LaAg2 (P6/mmm)
functional: DFT-PBE
cell volume: 75.89 Å³
number of formula units Z: 1

MnBPO4(OH)2 (P3221)
functional: r2SCAN+U
cell volume V (66 atoms): 640.2 Å³
volume per atom: 9.700 Å³

BaSbI (P4/nmm)
functional: r2SCAN+rVV10
conventional cell volume: 222.3 Å³
number of atoms in the cell: 6

BaPbNb2N2O4 (I4mm)
functional: DFT-r2SCAN
volume of the unit cell: 291.9 Å³
number of formula units Z: 2

CoAl5 (I4/mcm)
functional: r2SCAN+rVV10
conventional cell volume: 365.5 Å³
number of atoms in the cell: 24

Sm2TlTe (R-3m)
functional: r2SCAN+rVV10
cell volume (hexagonal axes): 368.2 Å³
number of formula units Z: 3

MnCrTa2N2 (P4mm)
functional: DFT-PBEsol
unit cell volume (Z = 1): 64.56 Å³

Mn2CuGe (P4/mmm)
functional: DFT-PBEsol
unit cell volume (Z = 1): 48.56 Å³
volume per atom: 12.14 Å³

MnFe2Pt2Co5 (P4/mmm)
functional: DFT-r2SCAN
cell volume V: 123.4 Å³
number of atoms in the cell: 10
volume per atom: 12.34 Å³

Ti3WSi8 (Cm)
functional: DFT-r2SCAN
cell volume (24 atoms): 337.1 Å³
volume per atom: 14.04 Å³

LaFeAl9 (P63/mmc)
functional: DFT-r2SCAN
unit cell volume (Z = 2): 384.6 Å³

Nb3Se2Te4 (P-6m2)
functional: rev-vdW-DF2
unit cell volume (Z = 1): 232.5 Å³

In2Ga3As2Sb3 (R3m)
functional: PET-MAD-S 1.6 (machine-learned potential)
unit cell volume (hexagonal axes): 863.2 Å³
number of atoms in the cell: 30

iridium monosilicide (P213)
functional: DFT-PBE
unit-cell volume: 108.9 Å³
number of formula units Z: 4

KVO2 (I-42d)
functional: r2SCAN+U
conventional cell volume: 250.7 Å³
number of formula units Z: 4

CsAgF3 perovskite
functional: SCAN
cell volume (Z = 4): 346.0 Å³

HfNiGe2Si2 (F222)
functional: DFT-PBEsol
unit cell volume: 363.5 Å³
number of formula units Z: 4
volume per atom: 15.14 Å³

Na2TlPb (Fm-3m)
functional: DFT-r2SCAN
unit cell volume (Z = 4): 434.9 Å³

ZnPtF6 (R-3)
functional: DFT-r2SCAN
cell volume V (hexagonal axes, 24 atoms): 295.2 Å³

ScZnAlO4 (Cm)
functional: SevenNet-l3i5 (machine-learned potential)
unit cell volume (Z = 2): 163.4 Å³
volume per atom: 11.67 Å³

Be2Ge2PBiAs2 (C2)
functional: DFT-HSE06
cell volume: 333.0 Å³
number of formula units Z: 2

In4AlP4Sb (Imm2)
functional: LAK
volume of the unit cell: 544.2 Å³
number of formula units Z: 2

Hf2NbGe (P4/mmm)
functional: rSCAN
volume of the unit cell (4 atoms): 75.14 Å³

Y3Ge5Br (Pmmn)
functional: DFT-PBEsol
unit cell volume (Z = 2): 382.7 Å³